Computed values

compound; space group; method; remark; total spin moment per formula unit [μB]
MnB2O4; I-4; DFT-HSE06; -; 0.00
Tl2Cu2ZrTiTe6; C2/m; DFT-r2SCAN; the magnetic order is undecided; 0.00
Fe3Co2Pd; P4/mmm; revTPSS; another spin order may be lower; 12.32
Hf2VS2Se4; Cm; r2SCAN+SOC; another spin order may be lower; 1.21
Ti3VS8; Immm; DFT (LDA); another spin order may be lower; 0.53
Sc2TiZn3; Cmmm; HSE03; another spin order may be lower; 1.16
Pb2S; P6_3/mmc; r2SCAN+rVV10; -; 0.00
Ba3Sr6La6Al6Re4O35; Immm; DFT-HSE06; the magnetic order is undecided; 0.00
LiMnSc3HfTe8; R3m; DFT-r2SCAN; the magnetic order is undecided; 5.00
CrMo2O6; P4_2/mnm; DFT-HSE06; -; 0.00
ScVO3; R3c; DFT-HSE06; another spin order may be lower; 2.0
Ti(SO3)(SO4); P-3; DFT-r2SCAN; -; 0.00
Ba2SrIrO6; C2/m; DFT-PBE; -; 0.00
TaH2; Fm-3m; DFT-r2SCAN; -; 0.00
La2CrCu3P4; P-4m2; LDA+SOC; another spin order may be lower; 4.13
MnRu5Al10; I4mm; DFT-r2SCAN; another spin order may be lower; 2.77
BaPb3Sn2; P-3m1; DFT-r2SCAN; -; 0.00
YBiO3; P4/nmm; r2SCAN+D4; -; 0.00
LiGaSi2N4; Cc; DFT-HSE06; -; 0.00
LaMg3Sb3; Pnma; HSEsol; -; 0.00
TlPd2Se3; P-3m1; r2SCAN+rVV10; -; 0.00
Sr2In2S3; I2_13; r2SCAN+rVV10; -; 0.00
Li6Yb(BO3)3; P2_1/c; DFT-r2SCAN; -; 1.00
LiFe5O4F8; Cmmm; r2SCAN+U; -; 0.00